compound	space group	theory	result
CdI2-type SnSe2	-	revPBE+D3(BJ)	volume of the conventional unit cell (3 atoms) 74.40 Å³; volume per atom 24.80 Å³
Al3PtNb2	Cmmm	DFT-PBEsol	volume of the conventional unit cell 188.3 Å³; number of atoms in the cell 12; volume per atom 15.69 Å³
SbCuTe2	P2_1/m	PET-OMat-S (machine-learned potential)	volume of the conventional unit cell (8 atoms) 244.7 Å³
Te	Pm-3m	DFT-PBEsol	volume of the conventional unit cell 31.19 Å³; number of atoms in the cell 1; volume per atom 31.19 Å³
Cs2Ag2SnS4	Fddd	DFT-PBE	volume of the conventional unit cell 2361 Å³; number of atoms in the cell 72
CsRbLu2O4	P-6m2	DFT (r2SCAN)	volume of the conventional unit cell 135.4 Å³; number of atoms in the cell 8; volume per atom 16.93 Å³
SrZrO2S	P4mm	DFT-PBEsol	volume of the conventional unit cell (5 atoms) 90.41 Å³
LuNaTe2	P6_3/mmc	CAM-B3LYP+SOC	volume of the conventional unit cell (Z = 2) 254.6 Å³; volume per atom 31.83 Å³
Rb3Tm3NpS8	R-3m	r2SCAN+rVV10	volume of the conventional unit cell (hexagonal axes) 1254 Å³; number of atoms in the cell 45; volume per atom 27.87 Å³
BaSiB2O6	R-3c	DFT (r2SCAN)	volume of the conventional unit cell (hexagonal axes) 660.0 Å³; number of formula units Z 6
Ca2AuPd	P4/mmm	hybrid DFT (HSE06)	volume of the conventional unit cell 93.44 Å³; number of formula units Z 1; volume per atom 23.36 Å³
beta-Sn	I4_1/amd	GFN1-xTB (tight binding)	volume of the conventional unit cell 88.94 Å³; number of atoms in the cell 4
Cd2ZnS2Te	Imm2	DFT (r2SCAN)	volume of the conventional unit cell 315.8 Å³; number of atoms in the cell 12
Al3BN4	P-43m	revPBE	volume of the conventional unit cell 75.38 Å³; number of formula units Z 1; volume per atom 9.423 Å³
C6H6BFO2	P2_1/c	rVV10	volume of the conventional unit cell (64 atoms) 600.4 Å³; volume per atom 9.381 Å³
Pt3SrP	P4mm	DFT (r2SCAN)	volume of the conventional unit cell (Z = 1) 91.88 Å³
Co4AlIn2Ge	Pmmm	DFT (r2SCAN)	volume of the conventional unit cell (8 atoms) 107.3 Å³; volume per atom 13.41 Å³
GaAlNP	P3m1	DFT (LDA)	volume of the conventional unit cell 59.11 Å³; number of atoms in the cell 4
LaSn2	P-3m1	SG4	volume of the conventional unit cell (Z = 1) 86.37 Å³; volume per atom 28.79 Å³
Y8FeSb3TeSe3	C2/m	DFT (r2SCAN)	volume of the conventional unit cell (32 atoms) 868.1 Å³
Hf3N4	C2/m	DFT (LDA)	volume of the conventional unit cell (14 atoms) 176.5 Å³; volume per atom 12.61 Å³
InHgPS	R3m	hybrid DFT (HSE06)	volume of the conventional unit cell (hexagonal axes, 12 atoms) 309.5 Å³
B2NAs	R3m	DFT-PBEsol	volume of the conventional unit cell (hexagonal axes) 230.7 Å³; number of formula units Z 6
Fe13La3B2	P6/mmm	DFT (r2SCAN)	volume of the conventional unit cell (Z = 1) 262.3 Å³